DFT results

Compound  Space group  System  Functional  Remark  Result
tetragonal Pd9Ga2Bi  P4/mmm  -  DFT (r2SCAN)  -  DOS at E_F with SOC 0.64 per eV per atom
amorphous Si4O5N2  -  Co on Si's site  hybrid DFT (HSE06)  this method missed its lab check in oxides; a learned potential made the glass; HSE06 spreads holes too much in silica; only 2 of 6 sites gave a value  standard deviation of the site distribution of vertical levels for the +1 to 0 transition, referenced to the valence band top 0.29 eV